Simulation summary

| compound | symmetry | method | cell volume [Å³] | number of atoms in the cell |
|---|---|---|---|---|
| alpha-Ta2C | P-3m1 | r2SCAN+D3 | 40.98 | 3 |